Simulation summary

Compound  Symmetry  Method  Result
tetragonal Mg-Pt-In compound MgPt2In  P4/mmm  r2SCAN  main component V_zz of the EFG tensor at Mg -0.97 ×10²¹ V/m²; quadrupole asymmetry parameter for magnesium 0.00; magnitude of the Mg quadrupole coupling constant 4.67 MHz; highest pure quadrupole resonance frequency of magnesium 1.40 MHz; main component V_zz of the EFG tensor at In -2.09 ×10²¹ V/m²; quadrupole asymmetry parameter for indium 0.00
Sr3PdIn2  Pnma  r2SCAN  main component V_zz of the EFG tensor at Pd 7.86 ×10²¹ V/m²; quadrupole asymmetry parameter for palladium 0.37; magnitude of the Pd quadrupole coupling constant 125 MHz; highest pure quadrupole resonance frequency of palladium 36.6 MHz
monoclinic RbPbTaS4 (rubidium lead tantalum sulfide)  P2_1/m  r2SCAN+rVV10  main component V_zz of the EFG tensor at Rb -1.25 ×10²¹ V/m²; quadrupole asymmetry parameter for rubidium 0.69; magnitude of the Rb quadrupole coupling constant 4.05 MHz; highest pure quadrupole resonance frequency of rubidium 2.18 MHz; main component V_zz of the EFG tensor at Pb 19.8 ×10²¹ V/m²; quadrupole asymmetry parameter for lead 0.26
tetragonal Hf-Fe-Al compound HfFe2Al5  I4/mmm  r2SCAN  main component V_zz of the EFG tensor at Hf 0.78 ×10²¹ V/m²; quadrupole asymmetry parameter for hafnium 0.00; magnitude of the Hf quadrupole coupling constant 63.7 MHz; highest pure quadrupole resonance frequency of hafnium 13.7 MHz; main component V_zz of the EFG tensor at Fe -0.35 ×10²¹ V/m²; quadrupole asymmetry parameter for iron 0.00